First-principles data

Ca2HgZnS4 in R3m; vdW-DF2; volume of the conventional unit cell (hexagonal axes, 24 atoms) 693.1 Å³